First-principles data

| Crystal | Symmetry | Method | Remark | Result |
|---|---|---|---|---|
| Sr3InP3 | Pnma | HSE06 + spin-orbit coupling | - | intrinsic Seebeck coefficient at 900 K with DOS scattering -689 μV/K |
| Li<sub>2</sub>BaCd<sub>2</sub>Ge<sub>2</sub> | R-3m, #166 | r²SCAN + spin-orbit coupling | The undoped crystal's own electrons and holes change the coefficient by 10 μV/K or more up to 10²¹ per cm³ at 300 K, up to 10²¹ at 600 K and up to 10²¹ at 900 K, and the second set's often at heavier doping and lower temperature too. Those values, of which some even have their sign reversed, hang on the overlap, and on giving electrons and holes the same relaxation time. r2SCAN can close a real gap. HSE06 gives these bands no gap | intrinsic Seebeck coefficient at room temperature with DOS scattering -22 μV/K; intrinsic Seebeck coefficient at 600 K with DOS scattering -24 μV/K; intrinsic Seebeck coefficient at 900 K with DOS scattering -21 μV/K |
| Ag<sub>2</sub>ZnSnTe<sub>4</sub> | I-4, #82 | r²SCAN + spin-orbit coupling | The undoped crystal's own electrons and holes change the coefficient by 10 μV/K or more up to 10¹⁹ per cm³ at 600 K and up to 10¹⁹ at 900 K, and the second set's often at heavier doping and lower temperature too. Those values, of which some even have their sign reversed, hang on the gap, and on giving electrons and holes the same relaxation time. r2SCAN usually makes a gap too narrow. HSE06 gives these bands a gap of 0.69 eV | intrinsic Seebeck coefficient at room temperature with DOS scattering -458 μV/K; intrinsic Seebeck coefficient at 600 K with DOS scattering -233 μV/K; intrinsic Seebeck coefficient at 900 K with DOS scattering -156 μV/K |
| Ag<sub>6</sub>SiO<sub>4</sub>(SO<sub>4</sub>) | I4<sub>1</sub>/amd, #141 | HSE06 + spin-orbit coupling | - | intrinsic Seebeck coefficient at 600 K with DOS scattering -615 μV/K; intrinsic Seebeck coefficient at 900 K with DOS scattering -458 μV/K |
| Sc<sub>2</sub>O<sub>2</sub>Se | P6<sub>3</sub>/mmc, #194 | r²SCAN + spin-orbit coupling | - | intrinsic Seebeck coefficient at 900 K with DOS scattering 262 μV/K |
| Hg3BeTe4 | P-43m | r²SCAN + spin-orbit coupling | The undoped crystal's own electrons and holes change the coefficient by 10 μV/K or more up to 10¹⁹ per cm³ at 600 K and up to 10¹⁹ at 900 K, and the second set's often at heavier doping and lower temperature too. Those values, of which some even have their sign reversed, hang on the gap, and on giving electrons and holes the same relaxation time. r2SCAN usually makes a gap too narrow. HSE06 gives these bands a gap of 0.63 eV | intrinsic Seebeck coefficient at room temperature with DOS scattering -415 μV/K; intrinsic Seebeck coefficient at 600 K with DOS scattering -190 μV/K; intrinsic Seebeck coefficient at 900 K with DOS scattering -126 μV/K |
| tungstenite (tungsten disulphide) | P6<sub>3</sub>/mmc, #194 | HSE06 + spin-orbit coupling | - | intrinsic Seebeck coefficient at 900 K with DOS scattering 664 μV/K |